Calculated properties

- Zn2Ge3O8 (space group P4332): derived from HSE06, and from the study of self-trapping (r²SCAN, with the carrier's self-interaction removed), with any spin-orbit correction computed band gap (including any spin-orbit correction) minus the self-trapped hole level depth 2.76 eV
- Ca2BiTaO6 (space group R3): derived from HSE06, and from the study of self-trapping (r²SCAN, with the carrier's self-interaction removed), with any spin-orbit correction computed band gap (including any spin-orbit correction) minus the self-trapped hole level depth 1.87 eV
- ordered Zn2Ga0.5Al2.5S6 (space group P1): derived from HSE06, and from the study of self-trapping (r²SCAN, with the carrier's self-interaction removed), with any spin-orbit correction computed band gap (including any spin-orbit correction) minus the self-trapped hole level depth 1.74 eV